B2 neptunium monoselenide / MS1 / cell volume: 43.21 Å³ / number of atoms in the cell: 2
La2BiAsO6 (No. 36) / r2SCAN / conventional cell volume: 674.0 Å³ / number of formula units Z: 4
LiHgSeI (R3m) / PBEsol / volume of the unit cell (hexagonal axes, Z = 3): 360.4 Å³
intermetallic MgHfZn (No. 129) / BLYP / cell volume (6 atoms): 119.0 Å³
Sr2Mg7As6 (strontium magnesium arsenide) (No. 148) / r²SCAN+rVV10 / unit cell volume (hexagonal axes, Z = 3): 1064 Å³
Y2WO6 (P2/c) / HSE06 / unit cell volume: 445.7 Å³ / number of formula units Z: 4
intermetallic TiV2Mn (No. 71) / HSE06 / unit-cell volume: 104.2 Å³ / number of atoms in the cell: 8
intermetallic Zr6FeGa2 (No. 189) / r2SCAN / volume of the conventional unit cell (9 atoms): 179.0 Å³
BaPb2Sn3O9 (barium lead tin oxide) (No. 123) / PBEsol / cell volume: 205.5 Å³ / number of atoms in the cell: 15 / volume per atom: 13.70 Å³
Al2C3N6 (No. 167) / r²SCAN+SOC / unit cell volume (hexagonal axes): 701.9 Å³ / number of atoms in the cell: 66
GaP (gallium monophosphide) / MS-PBEl / conventional cell volume: 165.3 Å³ / number of formula units Z: 4
Ca8La8Mn7Fe8ZrO48 (No. 1) / r²SCAN+U / unit cell volume: 919.2 Å³ / number of atoms in the cell: 80
KScSn2O6 (potassium scandium tin oxide) (No. 38) / PBEsol / volume of the conventional unit cell (Z = 2): 266.2 Å³
MgNi2Ga5 (Immm) / r2SCAN / unit cell volume: 248.5 Å³ / number of atoms in the cell: 16
Ti3Si2Ge4 (No. 5) / HSE06 / unit cell volume (18 atoms): 270.5 Å³ / volume per atom: 15.03 Å³
ordered Ba0.5Sr0.5Nb2O6 (No. 10) / r2SCAN / unit cell volume: 245.1 Å³ / number of atoms in the cell: 18